{"compound": "hexagonal Co2Ga3IrZr3", "space_group": "P-62m", "method": "r2SCAN meta-GGA", "imaginary part of the interband dielectric function at 3 eV": 19, "imaginary part of the interband dielectric function at 5 eV": 12}
{"compound": "cubic CuIrRhSn", "space_group": "F-43m", "method": "r2SCAN meta-GGA", "imaginary part of the interband dielectric function at 0.5 eV": 15, "imaginary part of the interband dielectric function at 0.75 eV": 20, "imaginary part of the interband dielectric function at 1 eV": 25, "imaginary part of the interband dielectric function at 1.25 eV": 23, "imaginary part of the interband dielectric function at 1.5 eV": 24, "imaginary part of the interband dielectric function at 2 eV": 18}